Computed values

Sr2TbRuO6 in P21/c by r2SCAN meta-GGA => Cv (T = 50 K) 41 J/(mol K), Cv (T = 100 K) 100 J/(mol K), Cv (T = 200 K) 170 J/(mol K), Cv (T = 298 K) 203 J/(mol K), Cv (T = 600 K) 236 J/(mol K), Cv (T = 1000 K) 244 J/(mol K)
AgAlP2S6 in No. 43 by r2SCAN meta-GGA => Cv (T = 50 K) 58 J/(mol K), Cv (T = 100 K) 116 J/(mol K), Cv (T = 200 K) 182 J/(mol K), Cv (T = 298 K) 211 J/(mol K), Cv (T = 600 K) 238 J/(mol K), Cv (T = 1000 K) 245 J/(mol K)
Bi2Te3 in No. 160 by r²SCAN+rVV10 => Cv (T = 50 K) 80.0 J/(mol K), Cv (T = 100 K) 110.0 J/(mol K), Cv (T = 200 K) 120.5 J/(mol K), Cv (T = 298 K) 123.0 J/(mol K), Cv (T = 600 K) 124.5 J/(mol K), Cv (T = 1000 K) 124.5 J/(mol K) [experiment: Bi2Te3 (R-3m): heat capacity 28.8 cal/(mol K) (298 K)]
CuMn4AlSe8 in No. 216 by r2SCAN meta-GGA => Cv (T = 50 K) 116 J/(mol K), Cv (T = 100 K) 234 J/(mol K), Cv (T = 200 K) 311 J/(mol K), Cv (T = 298 K) 330 J/(mol K), Cv (T = 600 K) 344 J/(mol K), Cv (T = 1000 K) 347 J/(mol K)
ScIn(BO3)2 in No. 148 by r2SCAN meta-GGA => Cv (T = 50 K) 15 J/(mol K), Cv (T = 100 K) 55 J/(mol K), Cv (T = 200 K) 119 J/(mol K), Cv (T = 298 K) 157 J/(mol K), Cv (T = 600 K) 211 J/(mol K), Cv (T = 1000 K) 233 J/(mol K)
In2CrVO6 in R3 by r²SCAN+U => Cv (T = 50 K) 22 J/(mol K), Cv (T = 100 K) 68 J/(mol K), Cv (T = 200 K) 149 J/(mol K), Cv (T = 298 K) 191 J/(mol K), Cv (T = 600 K) 232 J/(mol K), Cv (T = 1000 K) 243 J/(mol K)
ordered AgGa0.5Al0.5O2 in No. 82 by r2SCAN meta-GGA => Cv (T = 50 K) 24.0 J/(mol K), Cv (T = 100 K) 41.2 J/(mol K), Cv (T = 200 K) 64.4 J/(mol K), Cv (T = 298 K) 77.2 J/(mol K), Cv (T = 600 K) 92.4 J/(mol K), Cv (T = 1000 K) 96.8 J/(mol K)
CaNiAl9 in No. 194 by r2SCAN meta-GGA => Cv (T = 50 K) 41 J/(mol K), Cv (T = 100 K) 128 J/(mol K), Cv (T = 200 K) 218 J/(mol K), Cv (T = 298 K) 246 J/(mol K), Cv (T = 600 K) 267 J/(mol K), Cv (T = 1000 K) 272 J/(mol K)